Cs3I2Cl in P-3m1 / r2SCAN+rVV10 / electron DOS mass m_de 0.37 m_e / N_c at 300 K 5.7e+18 per cm³ / E_CB2 − E_CB1 1.14 eV / m_h* 4.9 m_e / m_h* (DOS) 6.7 m_e / effective DOS N_v (T = 300 K) 4.4e+20 per cm³
Ir3Pt19Cu2Si12 in P-42m / r2SCAN / G-modulus 77 GPa / Young modulus 207 GPa
copper phosphide CuP2 in P21/c, #14 / an optimally tuned hybrid (PBE-based) / tuned fraction of short-range exact exchange 18.2 % / second central moment of the Wannier function used in the tuning procedure 2.14 Å²
calcium iridium germanide Ca3Ir4Ge4 in I-43m, #217 / r2SCAN / unsigned quadrupole coupling constant (QCC) of Ge 65.1 MHz / highest ν_NQR(Ge) 10.8 MHz
intermetallic TaMn2Al5 in I4/mmm, #139 / r2SCAN / average Bader charge of Ta -1.12 e / average Bader charge of Mn -0.76 e / average Bader charge of Al 0.53 e
Sr2Ag2Al in C2/m / r2SCAN / E_form -0.3 eV per atom
TaW2MnB4 in Pmm2 / r2SCAN / ρλ product along the least favorable axis 15.5 ×10⁻¹⁶ Ω m² / spin polarisation of the current -5 %
intermetallic Zr2TiIr3 in Imma, #74 / r2SCAN / D(E_F) with spin-orbit interaction 0.43 per eV per atom / binding energy per atom relative to free atoms (SOC included) 6.74 eV per atom
Ca3SeO6 in R-3 / HSE06 / mass per unit volume 4.037 g/cm^3 / avg. NN distance r_NN 1.950 Å / lattice parameter along the a axis 5.634 Å / c-axis length 13.25 Å / average distance d_avg from Ca to the 6 nearest atoms 2.388 Å
Ba2P7Cl in P21/m, #11, p-type transport / r2SCAN + spin-orbit coupling / thermopower at 900 K for a doping level of 1e+18 cm⁻³ 682 μV K⁻¹ / thermopower at 900 K for a doping level of 1e+19 cm⁻³ 483 μV K⁻¹ / thermopower at 900 K for a doping level of 1e+20 cm⁻³ 287 μV K⁻¹ / thermopower at 900 K for a doping level of 1e+21 cm⁻³ 96 μV K⁻¹
L10 PtMn, at 600 K / r2SCAN (remark: metallic, and in good metals electrons carry most of the heat; by PBEsol, their part is 67 W/(m K) at 300 K; the lattice part leaves out scattering by electrons, so may be too high) / κ_lat (a axis) 5.2 W/m-K / κ_L,b 5.2 W/m-K / phonon thermal conductivity parallel to c 4.9 W/m-K
Ti3Tl in contact with amorphous HfO2 / r2SCAN (remark: a learned potential made the glass; this method failed a lab check: effective work function on HfO₂) / effective metal work function 3.68 eV
scandium vanadium cobalt antimonide ScVCo2Sb2 in Pmn21, #31 / r2SCAN / elastic tensor component C44 72.4 GPa / elastic tensor component C55 67.2 GPa / elastic tensor component C66 89.2 GPa
intermetallic Zr2RhGa3 in Cm, #8 / r2SCAN / G-modulus 56.5 GPa / Young modulus 149 GPa / Poisson's ratio 0.32 / mass per unit volume 7.92 g/cm^3 / K 134 GPa / universal anisotropy index (5G_V/G_R + K_V/K_R − 6) 0.27
cubic BAs in F-43m / r2SCAN / static k value 9
baddeleyite-type TiO2 in P21/c, electrons / HSE06 + spin-orbit coupling / maximum S²σ/τ at 300 K 20 ×10¹⁰ W/(m K² s) / maximum S²σ/τ at 600 K 39 ×10¹⁰ W/(m K² s) / maximum S²σ/τ at 900 K 46 ×10¹⁰ W/(m K² s)
MnTeO2 in R-3m, #166 / r2SCAN+U / principal component of the electric field gradient at the oxygen site 4.28 ×10²¹ V/m² / quadrupole asymmetry parameter for oxygen 0.01 / unsigned quadrupole coupling constant (QCC) of O 2.65 MHz / highest ν_NQR(O) 0.794 MHz
Lu2Si2O7 in P43212, #96, V(O)[0] defect, site 4a at 0.18 0.18 0, O-rich / r2SCAN / ΔE_f 6.1 eV
magnesium iridium zinc silicide MgIrZnSi in P-6m2, #187 / r2SCAN / E_form -0.6 eV per atom
YTi15O24 in R-3, double counting: following, bands: r2scan, kelvin: 600 / r2SCAN+DMFT at 600 K / spectral weight on magnetic ions normalised to the total at the poorer edge of the DMFT energy gap, assigned 0 if there is no gap or a broad band sets it 91 %
Na2PdCl5 in Cmcm / r2SCAN+rVV10 / E_form -1.4 eV per atom
GdLiP4O12 in C2/c, #15, at 300 K / r2SCAN / percentage ratio of third-order to harmonic forces under classical thermal sampling 13 / percentage of the inverse lifetime of heat-carrying phonons due to four-phonon collisions 14 / off-diagonal contribution to lattice thermal conductivity in percent 12
barium iron titanium oxide Ba2Fe2Ti4O13 in C2/m, #12, at 300 K / r2SCAN+U / lattice thermal conductivity κ_L of an individual 100 nm crystallite along the a axis 2.0 W/m-K / κ_L along b in a single 100 nm grain 4.0 W/m-K / lattice contribution to the thermal conductivity along c within one grain of size 100 nm 2.6 W/m-K
BaInNpBr6 in P-31c / r2SCAN+U / average Bader volume of Ba 29.2 Å^3 / average Bader volume of In 34.0 Å^3 / average Bader volume of Np 22.4 Å^3 / average Bader volume of Br 45.0 Å^3